1. Ge$_{3}$SiO$_{8}$ in P3$_{2}$21: r²SCAN unit-cell volume 479.5 Å³, number of formula units Z 3, volume per atom 13.32 Å³
2. CaAcAgSi2 in Cmcm: r²SCAN unit-cell volume 495.2 Å³, number of formula units Z 4
3. Hg2GeSe in P-3m1: r²SCAN+rVV10 unit cell volume (8 atoms) 196.2 Å³, volume per atom 24.53 Å³
4. DyNiIn$_{2}$ in Cmcm: GGA-PBEsol volume of the conventional unit cell 324.2 Å³, number of atoms in the cell 16
5. GaCr2Te4 in Fd-3m: r²SCAN+rVV10 volume of the unit cell 1511 Å³, number of atoms in the cell 56
6. Hg2MgSe2Te in Immm: r²SCAN unit-cell volume (Z = 2) 294.1 Å³
7. cubic SrTiO$_{3}$ in Pm$\bar{3}$m: rigid-ion Morse (force field) conventional cell volume (Z = 1) 60.36 Å³
8. Al$_{5}$As$_{2}$Sb$_{3}$ in R3m: HISS cell volume V (hexagonal axes, 30 atoms) 792.1 Å³, volume per atom 26.40 Å³